Calculated properties

Zr2V4Ga3N3 [C2/c] | DFT-r2SCAN | NN V–N separation: 1.99 Å | NN Zr–N separation: 2.24 Å | minimum Ga–Ga interatomic distance: 2.63 Å
Ba3 Mg1 Sn1 [P2_1/c] | DFT-r2SCAN | NN Mg–Sn separation: 3.04 Å | NN Ba–Sn separation: 3.54 Å